Q: What does PBE+rVV10L give for hexagonal AlBN2 (No. 187)?
A: The cell volume is 51.14 Å³ and the number of formula units Z is 1.

Q: What does r2SCAN meta-GGA give for tetragonal Mn2Fe2Rh5Hg3 (No. 119)?
A: The cell volume (Z = 2) is 385.7 Å³.

Task: estimate the GGA-PBE result for orthorhombic LuFeH3 (No. 63).
Answer: cell volume (20 atoms) 174.4 Å³

Q: What does WC give for CuO (P42/mmc)?
A: The cell volume is 43.10 Å³, the number of atoms in the cell is 4 and the volume per atom is 10.77 Å³.

Task: estimate the r2SCAN meta-GGA result for Chevrel-phase lanthanum molybdenum sulfide.
Answer: cell volume (hexagonal axes) 846.4 Å³, number of formula units Z 3 and volume per atom 18.81 Å³

Q: What does MS1 give for tetragonal Cs2TiIBr4Cl (No. 107)?
A: The cell volume (Z = 2) is 695.0 Å³.

Q: What does GGA-PBEsol give for HfCu3Se3S (R3m)?
A: The cell volume (hexagonal axes, 24 atoms) is 517.2 Å³ and the volume per atom is 21.55 Å³.

Task: estimate the r2SCAN meta-GGA result for orthorhombic LaYPt10 (No. 47).
Answer: cell volume (12 atoms) 220.3 Å³